{"formula": "Ti2Nb2CoRu3", "sg": "Fmmm", "xc": "PBE", "remark": "another spin order may be lower", "magnetic moment [μB per formula unit]": 1.95}
{"formula": "GaLaPd₂", "sg": "Pnma, #62", "xc": "r²SCAN", "net moment per formula unit [μB]": 0.00}
{"formula": "AlLiMo₄O₈", "sg": "P6₃mc, #186", "xc": "r²SCAN+U", "net moment [μB/formula unit]": 0.00}
{"formula": "CaVFeO4", "sg": "Pnma", "xc": "PBE+U", "net moment [μB/formula unit]": 0.00}
{"formula": "AgCs₂S₄V", "sg": "Fddd, #70", "xc": "r²SCAN+rVV10", "net magnetic moment per formula unit [μB]": 0.00}
{"formula": "Ag₂BaPbS₃", "sg": "P2/m, #10", "xc": "HSE06", "net magnetic moment per formula unit [μB]": 0.00}
{"formula": "Au₂CoNi₂", "sg": "I4mm, #107", "xc": "MS-PBEl", "remark": "another spin order may be lower", "magnetic moment [μB per formula unit]": 3.06}
{"formula": "AuCoNNi₂", "sg": "P4/mmm, #123", "xc": "r²SCAN", "total magnetic moment [μB/formula unit]": 2.35}
{"formula": "Mo3ReS5Se3", "sg": "P3m1", "xc": "PBE+D3(BJ)", "remark": "another spin order may be lower", "total magnetic moment per formula unit [μB]": 0.52}
{"formula": "Ga₃NbO₁₄Ra₃Si₂", "sg": "C2, #5", "xc": "r²SCAN", "net moment [μB/formula unit]": 0.00}
{"formula": "Ba₂IrO₆Sc", "sg": "I4/mmm, #139", "xc": "PBEsol", "net moment per formula unit [μB]": 0.00}
{"formula": "AgCaO₆SbSn", "sg": "R3̄, #148", "xc": "r²SCAN", "net magnetic moment [μB/formula unit]": 0.00}